Compound	Symmetry	Theory	Result
AlAs3Ga2	Imm2	r2SCAN+D3(BJ)-ATM	conventional cell volume 270.6 Å³; number of atoms in the cell 12; volume per atom 22.55 Å³
In4Lu3O2Sc4Y	Amm2	r2SCAN meta-GGA	unit-cell volume 611.7 Å³; number of atoms in the cell 28
CuSnW2	P3	r2SCAN meta-GGA	volume of the unit cell 1526 Å³; number of formula units Z 20
BaNbS3	Pm-3m	r2SCAN meta-GGA	cell volume V 116.1 Å³; number of atoms in the cell 5
Au3Cs	I4122	r2SCAN meta-GGA	unit cell volume (Z = 4) 630.4 Å³
orthorhombic BaI2	Pnma	vdW-DF-cx	unit cell volume (12 atoms) 486.5 Å³
Bi2OSe2	Cmc21	SevenNet-l3i5 (machine-learned potential)	unit cell volume (Z = 4) 501.2 Å³; volume per atom 25.06 Å³
Zn3S2Te	Imm2	r2SCAN meta-GGA	unit cell volume 267.4 Å³; number of atoms in the cell 12